First-principles data

* RuCoGa2 (space group Fm-3m), neutral ruthenium on the gallium site, 32-atom cell: r2SCAN (remark: doubtful) mean outward shift of the defect site's first shell of neighbours 0.019 Å, largest shift of a host atom 0.020 Å
* Co5Ni3Cu2 (space group Pm), neutral Cu vacancy (next to 6 Co, 2 Cu and 4 Ni), 40-atom cell: r2SCAN mean outward shift of the defect site's first shell of neighbours -0.042 Å, largest shift of a host atom 0.093 Å
* LaFeAl11 (space group P-1), neutral Al vacancy (next to 8 Al and 1 Fe), 26-atom cell: r2SCAN mean outward shift of the defect site's first shell of neighbours -0.049 Å, largest shift of a host atom 0.240 Å
* CdSnGeO5 (space group C2/c), neutral Sn vacancy, 32-atom cell: r2SCAN mean outward shift of the defect site's first shell of neighbours 0.173 Å, largest shift of a host atom 0.714 Å
* TiPt4Se8Te2 (space group P3m1), neutral titanium on the platinum site (site 4 of 4), 45-atom cell: rVV10 mean outward shift of the defect site's first shell of neighbours 0.044 Å, largest shift of a host atom 0.137 Å
* Hf4ZnN2S (space group P-6m2), neutral N vacancy, 32-atom cell: r2SCAN mean outward shift of the defect site's first shell of neighbours 0.027 Å, largest shift of a host atom 0.048 Å
* Ta2W3S9Se (space group R3m), neutral missing tungsten atom (site 1 of 3), 45-atom cell: r²SCAN+rVV10 mean outward shift of the defect site's first shell of neighbours -0.006 Å, largest shift of a host atom 0.421 Å
* MgPd6Zn5 (space group Cmmm), neutral magnesium on the zinc site (site 3 of 3), 36-atom cell: r2SCAN mean outward shift of the defect site's first shell of neighbours 0.024 Å, largest shift of a host atom 0.043 Å
* TaRh2 (space group P63/mmc), neutral missing rhodium atom (14-fold site), 36-atom cell: r2SCAN mean outward shift of the defect site's first shell of neighbours -0.037 Å, largest shift of a host atom 0.223 Å
* Ba2Zr6O13 (space group C2/m), neutral missing oxygen atom (site 1 of 7), 42-atom cell: r2SCAN mean outward shift of the defect site's first shell of neighbours 0.092 Å, largest shift of a host atom 0.534 Å
* NbMnAs (space group P-62m), neutral missing manganese atom, 27-atom cell: r2SCAN (remark: not the ground state) mean outward shift of the defect site's first shell of neighbours -0.179 Å, largest shift of a host atom 0.239 Å